Calculated properties

* Mg2AgZn2 in C2/c: r²SCAN unit-cell volume (20 atoms) 349.4 Å³